First-principles data

compound	space group	case	functional	remark	result
Hg2CdO2(SO4)	P-1	holes	HSE06 + SOC	-	S at carrier concentration 1e+18 cm⁻³ and T = 300 K 594 uV/K; S at carrier concentration 1e+19 cm⁻³ and T = 300 K 396 uV/K; S at carrier concentration 1e+20 cm⁻³ and T = 300 K 206 uV/K; S at carrier concentration 1e+21 cm⁻³ and T = 300 K 58 uV/K
rhombohedral magnesium hafnate	R3c	n-type conduction	r2SCAN + SOC	-	S at carrier concentration 1e+18 cm⁻³ and T = 300 K -757 uV/K; S at carrier concentration 1e+19 cm⁻³ and T = 300 K -559 uV/K; S at carrier concentration 1e+20 cm⁻³ and T = 300 K -363 uV/K; S at carrier concentration 1e+21 cm⁻³ and T = 300 K -178 uV/K
orthorhombic lithium orthotitanate	Cmcm	n-type conduction	HSE06 + SOC	The electrons are so heavy that they may hop rather than move in bands, which the calculation assumes	S at carrier concentration 1e+18 cm⁻³ and T = 300 K -740 uV/K; S at carrier concentration 1e+19 cm⁻³ and T = 300 K -542 uV/K; S at carrier concentration 1e+20 cm⁻³ and T = 300 K -345 uV/K; S at carrier concentration 1e+21 cm⁻³ and T = 300 K -156 uV/K
hexagonal mercuric sulfide	P6_3/m	n-type conduction	r2SCAN + SOC	The undoped crystal's own electrons and holes change the coefficient by 10 μV/K or more up to 10¹⁸ per cm³ at 300 K, up to 10¹⁹ at 600 K and up to 10¹⁹ at 900 K, and the second set's often at heavier doping and lower temperature too. Those values hang on the gap, and on giving electrons and holes the same relaxation time. r2SCAN usually makes a gap too narrow. HSE06 gives these bands a gap of 0.67 eV	S at carrier concentration 1e+18 cm⁻³ and T = 300 K -143 uV/K; S at carrier concentration 1e+19 cm⁻³ and T = 300 K -58 uV/K
As2Se3	C2/m	holes	HSE06 + SOC	-	S at carrier concentration 1e+18 cm⁻³ and T = 300 K 609 uV/K; S at carrier concentration 1e+19 cm⁻³ and T = 300 K 411 uV/K; S at carrier concentration 1e+20 cm⁻³ and T = 300 K 223 uV/K; S at carrier concentration 1e+21 cm⁻³ and T = 300 K 64 uV/K
Cs2SiSe4	C2/m	holes	r2SCAN + SOC	-	S at carrier concentration 1e+18 cm⁻³ and T = 300 K 609 uV/K; S at carrier concentration 1e+19 cm⁻³ and T = 300 K 411 uV/K; S at carrier concentration 1e+20 cm⁻³ and T = 300 K 216 uV/K; S at carrier concentration 1e+21 cm⁻³ and T = 300 K 41 uV/K
CuScZrSe4	Imma	electrons	r2SCAN + SOC	The undoped crystal's own electrons and holes change the coefficient by 10 μV/K or more up to 10¹⁹ per cm³ at 300 K, up to 10²⁰ at 600 K and up to 10²⁰ at 900 K, and the second set's often at heavier doping and lower temperature too. Those values, of which some even have their sign reversed, hang on the overlap, and on giving electrons and holes the same relaxation time. r2SCAN can close a real gap. HSE06 gives these bands a gap of 0.31 eV	S at carrier concentration 1e+18 cm⁻³ and T = 300 K -20 uV/K; S at carrier concentration 1e+19 cm⁻³ and T = 300 K -54 uV/K; S at carrier concentration 1e+20 cm⁻³ and T = 300 K -53 uV/K; S at carrier concentration 1e+21 cm⁻³ and T = 300 K -38 uV/K
monoclinic AgAlSeTe	Cc	n-type conduction	r2SCAN + SOC	-	S at carrier concentration 1e+18 cm⁻³ and T = 300 K -254 uV/K; S at carrier concentration 1e+19 cm⁻³ and T = 300 K -94 uV/K; S at carrier concentration 1e+20 cm⁻³ and T = 300 K -25 uV/K
orthorhombic PZO	Imma	n-type conduction	r2SCAN + SOC	-	S at carrier concentration 1e+18 cm⁻³ and T = 300 K -369 uV/K; S at carrier concentration 1e+19 cm⁻³ and T = 300 K -182 uV/K; S at carrier concentration 1e+20 cm⁻³ and T = 300 K -55 uV/K
Nb3Sb2Te5	I-43m	electrons	HSE06 + SOC	-	S at carrier concentration 1e+18 cm⁻³ and T = 300 K -466 uV/K; S at carrier concentration 1e+19 cm⁻³ and T = 300 K -280 uV/K; S at carrier concentration 1e+20 cm⁻³ and T = 300 K -154 uV/K; S at carrier concentration 1e+21 cm⁻³ and T = 300 K -67 uV/K
monoclinic Bi3LaS6	P2_1/m	mobile holes (h⁺)	r2SCAN + SOC	The undoped crystal's own electrons and holes change the coefficient by 10 μV/K or more up to 10¹⁸ per cm³ at 900 K, and the second set's often at heavier doping and lower temperature too. Those values hang on the gap, and on giving electrons and holes the same relaxation time. r2SCAN usually makes a gap too narrow. HSE06 gives these bands a gap of 1.32 eV	S at carrier concentration 1e+18 cm⁻³ and T = 300 K 572 uV/K; S at carrier concentration 1e+19 cm⁻³ and T = 300 K 375 uV/K; S at carrier concentration 1e+20 cm⁻³ and T = 300 K 192 uV/K; S at carrier concentration 1e+21 cm⁻³ and T = 300 K 65 uV/K
rhombohedral Ba2O6PrSb	R-3	n-type conduction	DFT-HSE06	-	S at carrier concentration 1e+18 cm⁻³ and T = 300 K -404 uV/K; S at carrier concentration 1e+19 cm⁻³ and T = 300 K -225 uV/K; S at carrier concentration 1e+20 cm⁻³ and T = 300 K -120 uV/K; S at carrier concentration 1e+21 cm⁻³ and T = 300 K -36 uV/K